{"formula": "cubic TiN(100)/cubic Bi4Ge3O12(110) interface", "xc": "r²SCAN+rVV10", "shortest distance across [Å]": 1.84, "interface dipole [eV]": -1.72}
{"formula": "hexagonal TaSi2(0001)/cubic RbH(100) interface", "xc": "r²SCAN+rVV10", "shortest distance across [Å]": 1.88, "interface dipole [eV]": 3.72}
{"formula": "Fm-3m Cu(100) on Fm-3m MnS(100)", "xc": "r²SCAN+rVV10", "shortest distance across [Å]": 2.53, "interface dipole [eV]": 1.04}
{"formula": "orthorhombic Cu3Al(001)/tetragonal K2PdCl4(111) interface", "xc": "r²SCAN+rVV10", "shortest distance across [Å]": 2.25, "interface dipole [eV]": -0.11}
{"formula": "monoclinic Ni3Sn4(001)/cubic AgCl(100) interface", "xc": "r²SCAN+rVV10", "shortest distance across [Å]": 2.37, "interface dipole [eV]": -0.68}
{"formula": "trigonal GeO2(10-11)/cubic AlSb(110) interface", "xc": "r²SCAN+rVV10", "shortest distance across [Å]": 1.74}
{"formula": "cubic FeNi3(100)/trigonal GeO2(10-11) interface", "xc": "r²SCAN+rVV10", "shortest distance across [Å]": 1.95}
{"formula": "Fdd2 PdF4(010) on P-4m2 Si3Ge(210) [diamond structure (310)]", "xc": "r²SCAN+rVV10", "shortest distance across [Å]": 1.58}
{"formula": "C2/m CuAl(11-2) on F-43m AlSb(110)", "xc": "r²SCAN+rVV10", "shortest distance across [Å]": 2.53, "interface dipole [eV]": -0.09}
{"formula": "cubic Ca(110)/hexagonal GaN(11-20) interface", "xc": "r²SCAN+rVV10", "shortest distance across [Å]": 2.22, "interface dipole [eV]": -1.48}
{"formula": "cubic ZnAl2O4(100)/rhombohedral NaInSe2(10-14) interface", "xc": "r²SCAN+rVV10", "shortest distance across [Å]": 2.08}
{"formula": "cubic Pt(110)/trigonal Mg3Sb2(10-11) interface", "xc": "r²SCAN+rVV10", "shortest distance across [Å]": 2.51, "interface dipole [eV]": 2.03}
{"formula": "cubic CoSi2(111)/rhombohedral KNdTe2(10-14) interface", "xc": "r²SCAN+rVV10", "shortest distance across [Å]": 2.69, "interface dipole [eV]": 1.25}
{"formula": "orthorhombic Nb2B3(010)/rhombohedral KLaO2(0001) interface", "xc": "r²SCAN+rVV10", "shortest distance across [Å]": 3.87, "interface dipole [eV]": 2.26}
{"formula": "hexagonal Hf2S(0001)/hexagonal CuAlO2(10-10) interface", "xc": "r²SCAN+rVV10", "shortest distance across [Å]": 2.10, "interface dipole [eV]": 0.74}
{"formula": "P-3m1 PtSe2(0001) on P41212 SiO2(101)", "xc": "r²SCAN+rVV10", "shortest distance across [Å]": 2.11, "interface dipole [eV]": -2.29}
{"formula": "cubic Ag(111)/cubic BeSe(111)A interface, fit 3", "xc": "r²SCAN+rVV10", "shortest distance across [Å]": 2.66, "interface dipole [eV]": 0.658}
{"formula": "trigonal PtSe2(0001)/cubic RbHgF3(100) interface", "xc": "r²SCAN+rVV10", "shortest distance across [Å]": 2.66, "interface dipole [eV]": -0.72}
{"formula": "cubic Fe4N(110)/cubic Cu3VS4(110) interface", "xc": "r²SCAN+rVV10", "shortest distance across [Å]": 2.21, "interface dipole [eV]": -1.22}
{"formula": "hexagonal C(0001)/rhombohedral CsGeI3(11-20) interface", "xc": "r²SCAN+rVV10", "shortest distance across [Å]": 3.67, "interface dipole [eV]": -0.0711}
{"formula": "trigonal PdTe2(0001)/hexagonal BaAgSb(0001) interface", "xc": "r²SCAN+rVV10", "shortest distance across [Å]": 3.29, "interface dipole [eV]": 3.29}
{"formula": "cubic BaMoO3(110)/hexagonal MnSb(10-10) interface", "xc": "r²SCAN+rVV10", "shortest distance across [Å]": 1.88, "contact potential [eV]": -1.31}
{"formula": "Pnma Mg2SiO4(101) on Fd-3m MgAl2O4(100), fit 2", "xc": "r²SCAN+rVV10", "shortest distance across [Å]": 1.75}
{"formula": "cubic Cu(110)/cubic La2Hf2O7(110) interface", "xc": "r²SCAN+rVV10", "shortest distance across [Å]": 1.91, "interface dipole [eV]": 1.59}